DFT results

When P-3m1 Ta2C(0001) on P21/c La2SiO5(010) is calculated with r2SCAN+rVV10 (remark: this method failed a lab check: work of separation), the W_sep is 1.35 J m⁻².
When Fm-3m Pt(111) on R-3m PdCoO2(01-15) is calculated with r2SCAN+rVV10, the W_sep is 2.72 J m⁻², the shortest interatomic distance across the interface is 2.57 Å and the contact potential difference Φ(Pt) − Φ(PdCoO2) is 1.52 eV.
When hexagonal C (0001) grown on hexagonal WSe2 (0001) is calculated with r2SCAN+rVV10 (remark: this method failed a lab check: work of separation), the W_sep is 0.358 J m⁻².
We ran r2SCAN+rVV10 on hexagonal NiAs (10-10) grown on tetragonal InGaAs2 (100) [zincblende (110)] (remark: this method failed a lab check: work of separation) and found that its W_sep is 0.90 J m⁻².
When hexagonal PtSb (10-10) grown on tetragonal LaCuOS (001) is calculated with r2SCAN+rVV10 (remark: this method failed a lab check: work of separation), the W_sep is 1.06 J m⁻².
We ran r2SCAN+rVV10 on D03 LaMg3 (111) grown on trigonal La2O2Se (0001) (remark: this method failed a lab check: work of separation) and found that its W_sep is 1.06 J m⁻².
When the CdI2 homobilayer is calculated with r2SCAN+rVV10, the work of separation W_sep is 0.193 J m⁻², the tangential stiffness is 8.25 GPa/nm and the interlayer gap between outermost atomic planes is 3.47 Å.
When hexagonal Ti2GaC (0001) grown on cubic Ir (111) is calculated with r2SCAN+rVV10, the W_sep is 6.29 J m⁻², the shortest interatomic distance across the interface is 2.45 Å and the contact potential difference Φ(Ti2GaC) − Φ(Ir) is -0.868 eV.
We ran r2SCAN+rVV10 on hexagonal Li3P (0001) grown on hexagonal Na3P (0001) and found that its W_sep is 0.729 J m⁻², its shortest interatomic distance across the interface is 2.51 Å and its potential step due to the interface dipole is 0.539 eV.
We ran r2SCAN+rVV10 on P-3m1 Pr2O3(0001) on Pmn21 AgCd2GaS4(010) and found that its W_sep is 1.04 J m⁻², its shortest interatomic distance across the interface is 2.22 Å and its potential step due to the interface dipole is -1.20 eV.
When hexagonal YSi2 (10-10) grown on zircon-type ZrSiO4 (100) is calculated with r2SCAN+rVV10 (remark: this method failed a lab check: work of separation), the W_sep is 0.63 J m⁻².
When MgAgAs-type HoAuSn (110) grown on palmierite-type Ba3V2O8 (01-12) is calculated with r2SCAN+rVV10, the W_sep is 1.05 J m⁻², the shortest interatomic distance across the interface is 2.20 Å and the potential step due to the interface dipole is 1.66 eV.